Compound & Space group & System & Theory & Result \\
\hline
AgFeMo2O8 & C2/c & - & r²SCAN+U & ΔEf -1.67 eV/atom \\
C18H9BF10N2 & P-1 & - & r²SCAN+rVV10 & average Bader volume of C 8.8 Å³; average Bader volume of H 5.9 Å³; average Bader volume of B 2.2 Å³; average Bader volume of N 13.3 Å³; average Bader volume of F 14.9 Å³ \\
N & Cmcm & at 4.5 GPa & rev-vdW-DF2 & reciprocal of the direction-averaged inverse hole effective mass 3.039 m0 \\
K2ZrI2Br4 & C2/m & - & r²SCAN+rVV10 & average Bader volume of K 23.4 Å³; average Bader volume of Zr 13.1 Å³; average Bader volume of I 49.2 Å³; average Bader volume of Br 39.6 Å³ \\
TaPdS2 & No. 187 & - & GGA-PBEsol & cell volume per atom 17.2 Å3/atom \\
Cu4Au3Al2 & P-1 & - & r²SCAN & nearest-neighbour Cu–Cu distance 2.55 Å; nearest-neighbour bond length d(Cu–Al) 2.58 Å; nearest-neighbour bond length d(Au–Al) 2.62 Å \\
film of monoclinic Ga2O3(100) on InAs(100) & - & - & r²SCAN+rVV10 & work of separation (WoS) 0.65 J/m2; shortest nearest-neighbor distance across the interface 2.24 Å; dipole-induced potential shift at the interface 0.15 eV \\
Sc2PdSi2 & No. 12 & uniaxial strain ∥ [001]: -1.2% & HSE & E_strain 1.260 meV per atom; uniaxial stress (+ tensile, − compressive) -2.039 GPa \\